We ran HSE06 + SOC on electrons in Y2MoO6 (space group C2/c) (remark: The electrons are so heavy that they may hop rather than move in bands, which the calculation assumes) and found that its Seebeck coefficient at 900 K and a carrier concentration of 1e+18 cm⁻³ is -825 uV/K, its Seebeck coefficient at 900 K and a carrier concentration of 1e+19 cm⁻³ is -626 uV/K, its Seebeck coefficient at 900 K and a carrier concentration of 1e+20 cm⁻³ is -428 uV/K and its Seebeck coefficient at 900 K and a carrier concentration of 1e+21 cm⁻³ is -227 uV/K.
We ran HSE06 + SOC on electrons in CaMoO4 (space group C2/m) and found that its Seebeck coefficient at 300 K and a carrier concentration of 1e+18 cm⁻³ is -597 uV/K, its Seebeck coefficient at 300 K and a carrier concentration of 1e+19 cm⁻³ is -399 uV/K, its Seebeck coefficient at 300 K and a carrier concentration of 1e+20 cm⁻³ is -208 uV/K and its Seebeck coefficient at 300 K and a carrier concentration of 1e+21 cm⁻³ is -55 uV/K.
We ran DFT-r2SCAN on NbCoB2 (space group Pnma) and found that its unscreened Drude plasma energy is 2.85 eV, its minimum Drude plasma frequency over polarization directions is 2.15 eV, its lowest plasmon energy ħω_pl is 23.08 eV, its solar absorptance α_s (opaque) is 43 %, its light transmittance τ_v of a 10 nm layer is 22 % and its spectral extent of optical hyperbolicity is 0.00 eV.
We ran DFT-r2SCAN on orthorhombic Ga2SrBaSe5 (space group #29) and found that its magnetic moment is 0.00 μB/atom.
When Tl2CaOsO6 (space group C2/m) is calculated with DFT-r2SCAN, the V/N is 14.5 Å³ per atom.
When electrons in Ba3Sc2O5F2 (space group I4/mmm) is calculated with r²SCAN + SOC, the (S²σ/τ)_max at T = 300 K is 12 ×10¹⁰ W/(m K² s), the (S²σ/τ)_max at T = 600 K is 33 ×10¹⁰ W/(m K² s) and the (S²σ/τ)_max at T = 900 K is 55 ×10¹⁰ W/(m K² s).
Experiment gives FeSi (phase not stated) a saturation moment per atom of 0.1 μB (5 K, disordered alloy, per Fe atom, magnetisation measurements). When ε-FeSi (space group P213) is calculated with HSEsol (remark: in its own antiferromagnetic order), the magnetic moment is 0.00 μB/atom.
When Heusler SnPd2Dy is calculated with DFT-r2SCAN, the average volume of dysprosium atoms by Bader partitioning is 15.1 Å³, the average volume of palladium atoms by Bader partitioning is 20.2 Å³ and the average volume of tin atoms by Bader partitioning is 20.9 Å³.
We ran r²SCAN+U on hexagonal perovskite Ir2NiBa3O9 and found that its ρλ along the worst axis is 155 ×10⁻¹⁶ Ω m² and its spin polarization of the current is -100 %.
When monoclinic Sn4CaSr3O12 (space group #6) is calculated with DFT-r2SCAN, the root-mean-square displacement of strontium atoms along a at 298 K is 0.078 Å, the b-axis RMS displacement of Sr at 298 K is 0.077 Å, the rms displacement of Sr along c at 298 K is 0.081 Å, the root-mean-square displacement of calcium atoms along a at 298 K is 0.089 Å, the b-axis RMS displacement of Ca at 298 K is 0.102 Å and the rms displacement of Ca along c at 298 K is 0.087 Å.
We ran r²SCAN + SOC on monoclinic SrSiAs2 (space group #15) and found that its valence-band spin splitting Δ_v is 0.00 meV, its valence-band spin-splitting strength α_v is 0.00 eV Å, its conduction-band spin splitting is 0.00 meV and its conduction band spin splitting parameter α_c is 0.00 eV Å.
When trigonal HfFeCl6 (space group #163) is calculated with r²SCAN+U+rVV10, the enthalpy of formation is -1.77 eV atom⁻¹.
We ran DFT-HSE06 on inverse spinel Fe2NiO4 (space group #74) (remark: the highest polar mode's) and found that its TO phonon frequency at Γ is 689 cm^-1.
When trigonal SnPdBiO6 (space group #163) is calculated with DFT-r2SCAN, the V/N is 12.6 Å³ per atom.
We ran DFT-r2SCAN on monoclinic RuCuCa2O6 (space group #14) and found that its 46 component of the elastic stiffness tensor in Voigt notation is 2.7 GPa.
We ran DFT-r2SCAN on WPd6In (space group P4/mmm) and found that its absolute local spin moment on W including SOC is 0.00 μ_B and its net spin magnetic moment including spin–orbit interaction is 0.00 μB per formula unit.
When Ba11(CN2)2N6 (space group P42/mnm) is calculated with DFT-r2SCAN, the minimum carbon–nitrogen bond distance d_min is 1.23 Å and the minimum barium–nitrogen bond distance d_min is 2.62 Å.
We ran SG4 on trigonal LuCaLiF6 (space group #143) (-0.8% uniaxial deformation along [1-100]) (remark: doubtful: the differences between the cells may be largely numerical noise or rounding) and found that its electron band mass is 0.55 m0.
We ran PBEsol+DMFT on monoclinic RuSe2 (space group #12) (+3.6% shear, axes [001] and [010]) and found that its largest screened d-shell local moment in the paramagnetic phase is 0.044 μ_B and its maximum instantaneous local moment of a d shell is 1.495 μ_B.
We ran mBEEF on triclinic AlInBeSe3S (space group #1) and found that its electron band mass is 0.24 m0.
We ran r²SCAN with HSE06 band edges on a F dopant on a S site in monoclinic Ga2Ag2Se3S (space group #5) (in the growth environment that most promotes this defect) and found that its formation energy at the VBM for charge state +1 is 0.31 eV, its formation energy at the VBM for charge state 0 is 1.92 eV and its formation energy at the VBM for charge state -1 is 2.80 eV.
We ran DFT-r2SCAN on orthorhombic AuPt2Ca2 (space group #71) and found that its electronic density of states N(E_F) with SO coupling is 0.32 per eV per atom.
When La3Ga2Ge3 (space group Cmcm) is calculated with DFT-r2SCAN, the 44 component of the elastic stiffness tensor in Voigt notation is 42.4 GPa, the 55 component of the elastic stiffness tensor in Voigt notation is 48.9 GPa and the 66 component of the elastic stiffness tensor in Voigt notation is 46.5 GPa.
We ran DFT-r2SCAN on Cr2Ru3Ir3 (space group Pm) and found that its V/N is 13.6 Å³ per atom.